Calculated properties

According to r2SCAN, NaBaNiH3 (P63/mmc) has a m$_e$* (DOS) of 1.1 m₀, an effective density of states for electrons at T = 300 K of 3e+19 per cm³, an energy separation to the next conduction band of 0.00 eV, a hole mass of 2.4 m₀, a density of states effective mass of holes of 4.1 m₀ and a hole effective density of states (Nv) at 300 K of 2.1e+20 per cm³.
According to r2SCAN with spin–orbit coupling, hole transport in Ag$_3$PO$_4$ (Pmn2$_1$) (remark: The undoped crystal's own electrons and holes change the coefficient by 10 μV/K or more up to 10¹⁹ per cm³ at 600 K and up to 10²⁰ at 900 K, and the second set's often at heavier doping and lower temperature too. Those values, of which some even have their sign reversed, hang on the gap, and on giving electrons and holes the same relaxation time. r2SCAN usually makes a gap too narrow. HSE06 gives these bands a gap of 1.85 eV) has a max. power factor/τ (T = 300 K) of 15 ×10¹⁰ W/(m K² s), a max. power factor/τ (T = 600 K) of 24 ×10¹⁰ W/(m K² s) and a max. power factor/τ (T = 900 K) of 26 ×10¹⁰ W/(m K² s).
At the r2SCAN+U shifted to the HSE06 gap level, CeAsO$_3$ (P2$_1$/c) shows a static refractive index n(0) of 1.98, a high-frequency dielectric constant ε$_∞$ of 3.94, a real part of the complex refractive index at 589 nm of 2.02, a long-wavelength refractive-index anisotropy of 0.045, a 589 nm birefringence of 0.049 and an Abbe no. of 41.
According to r2SCAN, Sc$_2$InGa (Pmma) has an average Bader volume per Sc atom of 12.9 Å3, an average Bader volume per In atom of 29.4 Å3 and an average Bader volume per Ga atom of 26.7 Å3.
According to r2SCAN, a neutral missing Li atom (VLi) in LiTiNO (Pmmn) (supercell of 32 atoms) has an average outward breathing displacement of the defect's nearest neighbours of 0.049 Å and a largest displacement of a host atom of 0.083 Å.
According to r2SCAN, ZrIrIn (P$\bar{6}$2m) has a V/N of 19 Å^3/atom.
At the r2SCAN level, Zr$_3$NiC (Cmcm) shows an absorption cross section per particle volume (C$_{abs}$/V) for a small sphere immersed in water, 400 to 700 nm of 18 μm²/μm³ and an absorption cross section per particle volume (C$_{abs}$/V) for a small sphere immersed in water, 700 to 1350 nm of 4.7 μm²/μm³.
At the r2SCAN level, HfZrO4 (I41md) shows a high-frequency dielectric constant ε$_∞$ of 4.90, a lattice contribution to the static dielectric constant of 69.3, a RI of 2.21, a birefringence magnitude of 0.120, a sub-bandgap reflectance of 0.143 and an electronic dipole polarizability of 9.06 Å³ per formula unit.
According to r2SCAN, Mg2SnO4 (P4122) has a frequency of the strongest Raman-active phonon of 668 1/cm, an integrated intensity of the strongest Raman line as a percentage of the total of 43, a scattering efficiency of the strongest Raman-active phonon of 72 ×10⁻⁹ per cm per sr, a sum of the scattering efficiencies of all Raman lines of 170 ×10⁻⁹ per cm per sr and an average electronic dielectric constant of 3.25.
At the r2SCAN level, BaSr$_6$Ca$_5$ (Immm) shows an electric field gradient V$_{zz}$ at Ba of -1.72 ×10²¹ V/m², a Ba-site field-gradient asymmetry parameter of 0.66, a Ba quadrupolar coupling magnitude of 9.80 MHz and a highest Ba NQR frequency of 5.25 MHz.
At the r2SCAN level, Sr$_2$RuRhSi$_2$ (P$\bar{4}$m2) shows an absorption cross section per particle volume (C$_{abs}$/V) for a small sphere immersed in water, 400 to 700 nm of 23 μm²/μm³ and an absorption cross section per particle volume (C$_{abs}$/V) for a small sphere immersed in water, 700 to 1350 nm of 8.9 μm²/μm³.
At the r2SCAN level, the (110) surface of Ta8Rh (I4/mmm) (13.6 Å film) shows an electronic DOS in a window of about ±0.2 eV centered on the Fermi energy of 0.902 states/eV per atom.
At the r2SCAN+D3(BJ) level, CIF3 (Cmc21) (-1.5% biaxial strain in the (010) plane) shows a V/N of 19 Å^3/atom.
According to HSE06, BeSb2O6 (P42/mnm) has a theoretical smallest direct gap of 3.46 eV, a bandgap calculated with spin–orbit coupling (SOC) of 3.47 eV and a theoretical lowest direct bandgap including spin-orbit interaction of 3.47 eV.
At the r2SCAN with spin–orbit coupling level, holes in InGaS3 (Cmc21) shows a thermoelectric power (TEP) at 300 K with doping of 1e+18 per cubic centimetre of 655 μV K⁻¹, a thermoelectric power (TEP) at 300 K with doping of 1e+19 per cubic centimetre of 457 μV K⁻¹, a thermoelectric power (TEP) at 300 K with doping of 1e+20 per cubic centimetre of 264 μV K⁻¹ and a thermoelectric power (TEP) at 300 K with doping of 1e+21 per cubic centimetre of 99 μV K⁻¹.
At the r2SCAN+rVV10 level, Mg$_2$Bi (P4/nmm) shows an imaginary dielectric function ε$_2$ (interband only) at 0.5 eV of 22, an imaginary dielectric function ε$_2$ (interband only) at 0.75 eV of 15, an imaginary dielectric function ε$_2$ (interband only) at 1 eV of 16, an imaginary dielectric function ε$_2$ (interband only) at 1.25 eV of 18, an imaginary dielectric function ε$_2$ (interband only) at 1.5 eV of 14 and an imaginary dielectric function ε$_2$ (interband only) at 2 eV of 19.
At the HSE06 level, ZrSnSi$_2$O$_8$ (I$\bar{4}$) (under biaxial strain of +3% in the (001) plane) shows a photon energy at which the absorption coefficient reaches 10 μm⁻¹ of 4.999 eV, a power reflection coefficient at 589 nm of 10.89 %, a real part of the complex refractive index at 589 nm of 1.985, an extinction coefficient at 589 nm of 0.000, a real part of the complex refractive index at 193 nm of 2.176 and an extinction coefficient at 193 nm of 0.418.
At the r2SCAN+rVV10 level, TiTa2O7 (Pnna) (no spin) shows a V/N of 11 Å^3/atom.
According to r2SCAN, CrRuIrAl (F$\bar{4}$3m) has an Al 3p electron count per atom (filled states) of 2.3 and an Al 3p-band center vs. VBM (occupied states) of -4.13 eV.
At the r2SCAN level, CaCoRuAs$_2$ (I$\bar{4}$m2) shows a DOS at E$_F$ of 0.41 per eV per atom.
According to PBEsol, Ru4CoIr7 (C2) (-3.6% uniaxial strain along [010], other dimensions held) has an electronic DOS in a window of about ±0.4 eV centered on the Fermi energy of 0.929 states/eV per atom, an E$_{strain}$ of 43.60 meV/atom and a σ$_{uniaxial}$ (tensile > 0) of -30.61 GPa.
According to r2SCAN+rVV10, Se$_2$S (P2$_1$) (at 300 kelvin) has a κ-weighted median phonon group velocity for transport along the least conductive direction of 1.1 km/s and a median phonon scattering time for heat-carrying modes in the direction of poorest heat conduction of 6.7 ps.
According to rVV10, NbWSe$_2$Te$_2$ (P3m1) has a frequency of the lowest Γ-point optical mode (negative values denote imaginary frequencies) of 20.52 1/cm.
At the r2SCAN+rVV10 level, trigonal SiO$_2$ (10$\bar{1}$0) on an α-Li$_2$O (111) substrate shows a minimum atom–atom distance between film and substrate of 1.61 Å.